DFT results

| Formula | Symmetry | Method | Remark | Result |
|---|---|---|---|---|
| GeSi3 | P-4m2 | r²SCAN | - | conventional cell volume 82.96 Å³; number of atoms in the cell 4 |
| Ti2NbAu2B4 | P-3m1 | GGA-PBEsol | - | volume of the conventional unit cell 104.1 Å³; number of formula units Z 1 |
| InGa2P3 | Imm2 | PET-OMAD-S (machine-learned potential) | - | cell volume V (Z = 2) 261.1 Å³ |
| ScBi3O6 | P21/c | LDA | - | volume of the conventional unit cell (20 atoms) 284.7 Å³ |
| Co2PtAl3 | P4/mmm | GGA-PBEsol | - | unit cell volume (6 atoms) 73.68 Å³ |
| MnTeMoO6 | P2_12_12 | r2SCAN+rVV10 | not the ground state | conventional cell volume 238.5 Å³; number of atoms in the cell 18 |
| Ag3SnP7 | P2_1/m | r²SCAN | - | volume of the unit cell (Z = 2) 440.5 Å³ |
| Sr3VCrO6 | C2/c | PBE+U | - | volume of the unit cell (Z = 4) 599.3 Å³; volume per atom 13.62 Å³ |
| alpha′-Ag3In | Pm-3m | r²SCAN | - | unit cell volume (Z = 1) 73.58 Å³; volume per atom 18.39 Å³ |
| In5AsSb4 | Imm2 | PET-OMAD-S+D3(BJ) (machine-learned potential) | - | volume of the unit cell 641.2 Å³; number of atoms in the cell 20 |
| SrHfBi2Sb4 | P4/mmm | LDA | - | cell volume (Z = 1) 215.6 Å³ |
| Y5AlS4 | I4/m | r2SCAN+rVV10 | - | conventional cell volume 444.6 Å³; number of formula units Z 2 |
| Pb2SnZrO6 | P4/mmm | GGA-PBEsol | - | cell volume 138.9 Å³; number of atoms in the cell 10 |
| Ba2ZnHgO4 | P2/m | SCAN+rVV10 | - | unit cell volume 181.8 Å³; number of formula units Z 1; volume per atom 22.72 Å³ |
| Ca3PdGa3Sn2 | P-62m | r²SCAN | - | cell volume V 204.0 Å³; number of atoms in the cell 9 |
| IrZn2Sb | P-1 | r2SCAN+rVV10 | - | unit cell volume 1378 Å³; number of formula units Z 20 |
| Na2B4O7 | I4_1cd | r²SCAN | - | volume of the conventional unit cell 1037 Å³; number of formula units Z 8 |
| Lu4SeSI4 | R-3m | r2SCAN+D4 | - | volume of the conventional unit cell (hexagonal axes) 870.9 Å³; number of atoms in the cell 30 |
| GdPd2Bi | Fm-3m | GGA-PBE | - | volume of the unit cell 340.6 Å³; number of formula units Z 4 |
| BaSrSnO4 | Cmc2_1 | r²SCAN | - | cell volume V 440.3 Å³; number of atoms in the cell 28; volume per atom 15.73 Å³ |
| rock-salt LaS | - | GGA-PBEsol | - | volume of the unit cell (8 atoms) 195.7 Å³ |
| Mg2SnGeN4 | Pmn2_1 | r²SCAN | - | cell volume V 203.8 Å³; number of formula units Z 2; volume per atom 12.74 Å³ |
| Na5LiS6 | Amm2 | PET-OMat-S (machine-learned potential) | - | unit cell volume 527.6 Å³; number of formula units Z 2 |
| HfWSi | Fmmm | HSE06 | - | cell volume V (24 atoms) 384.7 Å³ |
| HfTi3V6Mo4 | Cm | PET-MAD-S 1.6 (machine-learned potential) | - | unit cell volume 428.8 Å³; number of formula units Z 2 |
| Ca2MgRh2In3 | Cm | r²SCAN | - | unit cell volume 354.6 Å³; number of formula units Z 2 |
| cubic CoGe | - | SevenNet-l3i5+D3(BJ) (machine-learned potential) | - | cell volume 96.34 Å³; number of atoms in the cell 8; volume per atom 12.04 Å³ |
| In8Te2Se3S3 | Pm | PET-MAD-S 1.6+D3(BJ) (machine-learned potential) | - | unit cell volume 476.2 Å³; number of formula units Z 1 |
| Hf2Si3Bi2 | P2_1/c | r2SCAN+rVV10 | - | unit cell volume 1205 Å³; number of formula units Z 8 |
| Al2Ge2S7 | Imm2 | r2SCAN+rVV10 | - | unit cell volume 483.6 Å³; number of atoms in the cell 22; volume per atom 21.98 Å³ |
| Y3Au2Ga | P4/mmm | PET-OMat-S (machine-learned potential) | - | volume of the conventional unit cell (Z = 1) 139.4 Å³ |
| CaAlSbO4 | P2_1/c | r²SCAN | - | unit cell volume 404.3 Å³; number of formula units Z 4 |